## Ge5N8Si in F-43m
GGA-PBEsol results
cell volume: 541.6 Å³
number of formula units Z: 4

## LiGdSiO4 in I-4
HSE06 hybrid DFT results
unit-cell volume: 157.5 Å³
number of formula units Z: 2